Calculated properties

With LDA, an upper bound, we obtain for orthorhombic Sb₂O₃ in Iba2 a potential well depth ΔE of the polar state of 92.6 meV/atom and a polarization switching barrier of 92.6 meV/atom.